DFT results

HSE06 predicts that sodium iron indium oxide (Na2FeInO4) (P2/m) has a narrowing of the HSE06 gap on aligning the spins of 0.05 eV and a HSE06 gap with parallel spins of 3.19 eV.
r2SCAN+rVV10 gives 2H-CuAlO2 (P63/mmc) a density of 5.18 g/cm³, an energy above competing phases of -20 meV/atom and a cohesive energy of 5.72 eV/atom. Experimentally, CuAlO2 (delafossite, R-3m) has a density of 5.06 g/cm³.